DFT results

## KInP (C2/m, No. 12)
r2SCAN+rVV10 results
net spin moment: 0.00 Bohr magnetons per atom

## Ba₂CdZn (Fm3̄m, No. 225)
r2SCAN+rVV10 results
net spin moment: 0.00 Bohr magnetons per atom

## Ba₃Sm₄O₉ (R3, No. 146)
r2SCAN results
remark: 4f moments left out
net spin moment: 0.00 Bohr magnetons per atom

## RbNaZrF₆ (Pnma, No. 62)
r2SCAN0 results
net spin moment: 0.00 Bohr magnetons per atom

## YCuAs₂ (P4/nmm, No. 129)
r2SCAN results
net spin moment: 0.00 Bohr magnetons per atom

## MnRh4Al3 (Im-3m)
PBE results
net spin moment: 0.00 Bohr magnetons per atom

## Sc(SeH)S (Cmc2₁, No. 36)
HSE06+D3 results
net spin moment: 0.00 Bohr magnetons per atom

## Rb4Au7Tl2 (R-3m)
r2SCAN results
net spin moment: 0.00 Bohr magnetons per atom

## VSbO4 (C2/c)
r2SCAN+rVV10 results
net spin moment: 0.00 Bohr magnetons per atom

## CuNiBr₄ (Pmn2₁, No. 31)
r2SCAN+U+rVV10 results
remark: the magnetic order is undecided
net spin moment: 0.00 Bohr magnetons per atom

## Na₂PdC₂ (Immm, No. 71)
r2SCAN results
net spin moment: 0.00 Bohr magnetons per atom

## K₂InBi (Ibca, No. 73)
r2SCAN results
net spin moment: 0.00 Bohr magnetons per atom

## Ba₃Tm₄O₉ (R32, No. 155)
PBE results
remark: 4f moments left out
net spin moment: 0.00 Bohr magnetons per atom

## CaGaGe (P6̄m2, No. 187)
r2SCAN results
net spin moment: 0.00 Bohr magnetons per atom

## Ba₂BiScO₆ (Fm3̄m, No. 225)
r2SCAN results
net spin moment: 0.00 Bohr magnetons per atom

## NaAs₃F₁₀ (P6₃, No. 173)
r2SCAN results
net spin moment: 0.00 Bohr magnetons per atom

## PH₂Cl (Pnma, No. 62)
r2SCAN+D4 results
net spin moment: 0.00 Bohr magnetons per atom

## TaWB₃ (Cmcm, No. 63)
PBE results
net spin moment: 0.00 Bohr magnetons per atom

## BaLu₂O₄ (Cmcm, No. 63)
HSE06 results
net spin moment: 0.00 Bohr magnetons per atom

## CsF (F4̄3m, No. 216)
r2SCAN results
net spin moment: 0.00 Bohr magnetons per atom

## Na₅InO₄ (P4̄2m, No. 111)
r2SCAN results
net spin moment: 0.00 Bohr magnetons per atom

## Tl₄Ge₃Te₈ (C2, No. 5)
r2SCAN+rVV10 results
net spin moment: 0.00 Bohr magnetons per atom

## NaTl₂GaF₆ (R3̄m, No. 166)
r2SCAN results
net spin moment: 0.00 Bohr magnetons per atom

## Rh₃H₅ (I4̄m2, No. 119)
r2SCAN results
net spin moment: 0.00 Bohr magnetons per atom

## ZrAs₂O₇ (P2₁2₁2₁, No. 19)
r2SCAN results
net spin moment: 0.00 Bohr magnetons per atom

## CaPbF₄ (I4₁/amd, No. 141)
r2SCAN+rVV10 results
net spin moment: 0.00 Bohr magnetons per atom

## Li₁₂LaMg₁₆ (I4̄3m, No. 217)
r2SCAN results
net spin moment: 0.00 Bohr magnetons per atom

## antifluorite Li₂O
PBE results
net spin moment: 0.00 Bohr magnetons per atom

## CaAl2Si2-type BaMg₂As₂
PBE results
net spin moment: 0.00 Bohr magnetons per atom

## D022 NbPd₃ (I4/mmm, No. 139)
r2SCAN results
net spin moment: 0.00 Bohr magnetons per atom

## Fe₂NiB (I4̄, No. 82), +1.5% biaxial strain parallel to (001)
PBEsol results
net spin moment: 1.00 Bohr magnetons per atom

## K₂NiF₆ (Fm3̄m, No. 225)
r2SCAN results
net spin moment: 0.00 Bohr magnetons per atom